## Ga₁₀NiLa₃ [Pmmm]
linear response in r²SCAN results
electron-phonon coupling λ in r2SCAN, with any correction for spin-orbit coupling: 0.45